Computed values

Calculations on Cs2Cr2O7 in C2/c with DFT (r2SCAN) yield a cesium electric field gradient (Vzz) of -3.95 ×10²¹ V/m², a quadrupole asymmetry parameter for cesium of 1, an absolute value of eQV_zz/h at the cesium nucleus of 0.328 MHz, a highest ν_NQR(Cs) of 0.063 MHz, a chromium electric field gradient (Vzz) of 3.00 ×10²¹ V/m² and a quadrupole asymmetry parameter for chromium of 0.38.

Calculations on HfPdAg in #12 with DFT (r2SCAN) yield a hafnium electric field gradient (Vzz) of 2.31 ×10²¹ V/m², a quadrupole asymmetry parameter for hafnium of 0.61, an absolute value of eQV_zz/h at the hafnium nucleus of 188 MHz, a highest ν_NQR(Hf) of 38.8 MHz, a palladium electric field gradient (Vzz) of -6.78 ×10²¹ V/m² and a quadrupole asymmetry parameter for palladium of 0.12.

Calculations on Sr3TcN3 in #148 with DFT (r2SCAN) yield a strontium electric field gradient (Vzz) of 4.98 ×10²¹ V/m², a quadrupole asymmetry parameter for strontium of 0.96, an absolute value of eQV_zz/h at the strontium nucleus of 36.7 MHz, a highest ν_NQR(Sr) of 5.64 MHz, a technetium electric field gradient (Vzz) of 2.99 ×10²¹ V/m² and a quadrupole asymmetry parameter for technetium of 0.00.

With DFT (r2SCAN), we obtain for Ba2ZnGa4Si3 in #115 a barium electric field gradient (Vzz) of 2.29 ×10²¹ V/m², a quadrupole asymmetry parameter for barium of 0.86, an absolute value of eQV_zz/h at the barium nucleus of 13.1 MHz, a highest ν_NQR(Ba) of 7.31 MHz, a zinc electric field gradient (Vzz) of -3.77 ×10²¹ V/m² and a quadrupole asymmetry parameter for zinc of 0.00.

Calculations on CsCeO(AsO4) in C2/c with DFT (r2SCAN) yield a cesium electric field gradient (Vzz) of -8.67 ×10²¹ V/m², a quadrupole asymmetry parameter for cesium of 0.62, an absolute value of eQV_zz/h at the cesium nucleus of 0.719 MHz, a highest ν_NQR(Cs) of 0.148 MHz, a cerium electric field gradient (Vzz) of 27.6 ×10²¹ V/m² and a quadrupole asymmetry parameter for cerium of 0.58.

With r²SCAN+rVV10, we obtain for C34H24F6MnN4O8 in #2 a manganese electric field gradient (Vzz) of -2.57 ×10²¹ V/m², a quadrupole asymmetry parameter for manganese of 0.63, an absolute value of eQV_zz/h at the manganese nucleus of 20.5 MHz and a highest ν_NQR(Mn) of 5.77 MHz.

With DFT (r2SCAN), we obtain for La2CoAg in #38 a cobalt electric field gradient (Vzz) of 3.92 ×10²¹ V/m², a quadrupole asymmetry parameter for cobalt of 0.02, an absolute value of eQV_zz/h at the cobalt nucleus of 39.8 MHz, a highest ν_NQR(Co) of 8.53 MHz, a silver electric field gradient (Vzz) of -11.6 ×10²¹ V/m² and a quadrupole asymmetry parameter for silver of 0.37.

Calculations on Sb3As in #25 with r²SCAN+rVV10 yield an arsenic electric field gradient (Vzz) of 3.88 ×10²¹ V/m², a quadrupole asymmetry parameter for arsenic of 0.44, an absolute value of eQV_zz/h at the arsenic nucleus of 29.2 MHz and a highest ν_NQR(As) of 15.1 MHz.

With r²SCAN+rVV10, we obtain for Ca5Ag2N2 in #12 a silver electric field gradient (Vzz) of -3.91 ×10²¹ V/m², a quadrupole asymmetry parameter for silver of 0.19, a nitrogen electric field gradient (Vzz) of -0.68 ×10²¹ V/m², a quadrupole asymmetry parameter for nitrogen of 0.32, an absolute value of eQV_zz/h at the nitrogen nucleus of 0.337 MHz and a highest ν_NQR(N) of 0.280 MHz.

Calculations on ScFe3Rh4 in #123 with DFT (r2SCAN) yield a scandium electric field gradient (Vzz) of 0.19 ×10²¹ V/m², a quadrupole asymmetry parameter for scandium of 0.00, an absolute value of eQV_zz/h at the scandium nucleus of 1.00 MHz, a highest ν_NQR(Sc) of 0.214 MHz, a rhodium electric field gradient (Vzz) of -2.66 ×10²¹ V/m² and a quadrupole asymmetry parameter for rhodium of 0.93.

Calculations on Y2MgSn in #123 with DFT (r2SCAN) yield a tin electric field gradient (Vzz) of -11.3 ×10²¹ V/m² and a quadrupole asymmetry parameter for tin of 0.00.

Calculations on La4MgTi3O12 in #2 with r²SCAN+U yield a magnesium electric field gradient (Vzz) of -0.64 ×10²¹ V/m², a quadrupole asymmetry parameter for magnesium of 0.29, an absolute value of eQV_zz/h at the magnesium nucleus of 3.06 MHz and a highest ν_NQR(Mg) of 0.903 MHz.

Calculations on NiRuPt6 in #12 with DFT (r2SCAN) yield a nickel electric field gradient (Vzz) of 6.25 ×10²¹ V/m², a quadrupole asymmetry parameter for nickel of 0.18, an absolute value of eQV_zz/h at the nickel nucleus of 24.5 MHz, a highest ν_NQR(Ni) of 12.3 MHz and a ruthenium electric field gradient (Vzz) of 2.30 ×10²¹ V/m².

Calculations on C14H12Cl2N2O2Os in #15 with r²SCAN+rVV10 yield a chlorine electric field gradient (Vzz) of 21.6 ×10²¹ V/m², a quadrupole asymmetry parameter for chlorine of 0.05, an absolute value of eQV_zz/h at the chlorine nucleus of 42.8 MHz and a highest ν_NQR(Cl) of 21.4 MHz.

With r²SCAN+U, we obtain for Cr3W(PO4)6 in #1 a tungsten electric field gradient (Vzz) of -2.29 ×10²¹ V/m² and a quadrupole asymmetry parameter for tungsten of 0.63.

Calculations on BaNd2Ti3O10 in #63 with DFT (r2SCAN) yield a barium electric field gradient (Vzz) of -17.7 ×10²¹ V/m², a quadrupole asymmetry parameter for barium of 0.32, an absolute value of eQV_zz/h at the barium nucleus of 101 MHz and a highest ν_NQR(Ba) of 51.4 MHz.

Calculations on Fr2MoBr6 in #225 with r²SCAN+U+rVV10 yield a bromine electric field gradient (Vzz) of 26.1 ×10²¹ V/m², a quadrupole asymmetry parameter for bromine of 0.32, an absolute value of eQV_zz/h at the bromine nucleus of 195 MHz and a highest ν_NQR(Br) of 99.3 MHz.

With r²SCAN+rVV10, we obtain for C15H13F in Cc a fluorine electric field gradient (Vzz) of 26.7 ×10²¹ V/m² and a quadrupole asymmetry parameter for fluorine of 0.22.

With DFT (r2SCAN), we obtain for Ba3Al2(HPO3)6 in #148 a barium electric field gradient (Vzz) of -10.4 ×10²¹ V/m², a quadrupole asymmetry parameter for barium of 0.85, an absolute value of eQV_zz/h at the barium nucleus of 59.3 MHz and a highest ν_NQR(Ba) of 33.0 MHz.

Calculations on KAlW2O8 in #164 with DFT (r2SCAN) yield a potassium electric field gradient (Vzz) of -2.61 ×10²¹ V/m², a quadrupole asymmetry parameter for potassium of 0.00, an absolute value of eQV_zz/h at the potassium nucleus of 3.80 MHz, a highest ν_NQR(K) of 1.90 MHz, an aluminum electric field gradient (Vzz) of -0.094 ×10²¹ V/m² and a quadrupole asymmetry parameter for aluminum of 0.00.

Calculations on Zn2Ga6Al3 in #166 with DFT (r2SCAN) yield a zinc electric field gradient (Vzz) of -2.96 ×10²¹ V/m², a quadrupole asymmetry parameter for zinc of 0.00, an absolute value of eQV_zz/h at the zinc nucleus of 8.74 MHz and a highest ν_NQR(Zn) of 2.62 MHz.

Calculations on Li6WO6 in R-3 with DFT (r2SCAN) yield an oxygen electric field gradient (Vzz) of -1.12 ×10²¹ V/m², a quadrupole asymmetry parameter for oxygen of 0.51, an absolute value of eQV_zz/h at the oxygen nucleus of 0.695 MHz and a highest ν_NQR(O) of 0.199 MHz.

Calculations on SrLa3Ru in #221 with DFT (r2SCAN) yield a strontium electric field gradient (Vzz) of 0.00 ×10²¹ V/m², a lanthanum electric field gradient (Vzz) of -0.83 ×10²¹ V/m², a quadrupole asymmetry parameter for lanthanum of 0.00, an absolute value of eQV_zz/h at the lanthanum nucleus of 4.13 MHz, a highest ν_NQR(La) of 0.886 MHz and a ruthenium electric field gradient (Vzz) of 0.00 ×10²¹ V/m².

Calculations on Ca2ScRh5Si2 in #127 with DFT (r2SCAN) yield a calcium electric field gradient (Vzz) of 3.05 ×10²¹ V/m², a quadrupole asymmetry parameter for calcium of 0.50, an absolute value of eQV_zz/h at the calcium nucleus of 3.01 MHz, a highest ν_NQR(Ca) of 0.629 MHz, a scandium electric field gradient (Vzz) of -0.37 ×10²¹ V/m² and a quadrupole asymmetry parameter for scandium of 0.00.

Calculations on Sc4Rh2Ag in R-3m with DFT (r2SCAN) yield a rhodium electric field gradient (Vzz) of 0.90 ×10²¹ V/m², a quadrupole asymmetry parameter for rhodium of 0.00, a silver electric field gradient (Vzz) of -0.46 ×10²¹ V/m² and a quadrupole asymmetry parameter for silver of 0.00.

Calculations on Sc3PdGaAl2Ge2 in #38 with DFT (r2SCAN) yield a germanium electric field gradient (Vzz) of -7.68 ×10²¹ V/m², a quadrupole asymmetry parameter for germanium of 0.47, an absolute value of eQV_zz/h at the germanium nucleus of 36.4 MHz and a highest ν_NQR(Ge) of 5.96 MHz.

Calculations on Ca2YMoO6 in #12 with r²SCAN+U yield a molybdenum electric field gradient (Vzz) of 8.48 ×10²¹ V/m², a quadrupole asymmetry parameter for molybdenum of 0.15, an absolute value of eQV_zz/h at the molybdenum nucleus of 4.51 MHz and a highest ν_NQR(Mo) of 1.35 MHz.

Calculations on Pd4GaSn in #62 with DFT (r2SCAN) yield a gallium electric field gradient (Vzz) of -1.95 ×10²¹ V/m², a quadrupole asymmetry parameter for gallium of 0.74, an absolute value of eQV_zz/h at the gallium nucleus of 8.05 MHz, a highest ν_NQR(Ga) of 4.37 MHz, a tin electric field gradient (Vzz) of 13.6 ×10²¹ V/m² and a quadrupole asymmetry parameter for tin of 0.33.

Calculations on K6SBr2Cl2 in #12 with r²SCAN+rVV10 yield a sulfur electric field gradient (Vzz) of 2.08 ×10²¹ V/m², a quadrupole asymmetry parameter for sulfur of 0.46, an absolute value of eQV_zz/h at the sulfur nucleus of 3.49 MHz, a highest ν_NQR(S) of 1.80 MHz, a bromine electric field gradient (Vzz) of -1.19 ×10²¹ V/m² and a quadrupole asymmetry parameter for bromine of 0.79.

Calculations on Sm2Zn(SO4)2(TeO3)2 in P-1 with DFT (r2SCAN) yield a sulfur electric field gradient (Vzz) of 1.99 ×10²¹ V/m², a quadrupole asymmetry parameter for sulfur of 0.61, an absolute value of eQV_zz/h at the sulfur nucleus of 3.33 MHz and a highest ν_NQR(S) of 1.77 MHz.

With DFT (r2SCAN), we obtain for Zr2CoSi in #38 a cobalt electric field gradient (Vzz) of 4.63 ×10²¹ V/m², a quadrupole asymmetry parameter for cobalt of 0.38, an absolute value of eQV_zz/h at the cobalt nucleus of 47.0 MHz, a highest ν_NQR(Co) of 9.92 MHz, a silicon electric field gradient (Vzz) of 0.43 ×10²¹ V/m² and a quadrupole asymmetry parameter for silicon of 0.56.

With DFT (r2SCAN), we obtain for LaMg5Ir2 in #71 a lanthanum electric field gradient (Vzz) of 13.4 ×10²¹ V/m², an absolute value of eQV_zz/h at the lanthanum nucleus of 66.5 MHz and a highest ν_NQR(La) of 14.1 MHz.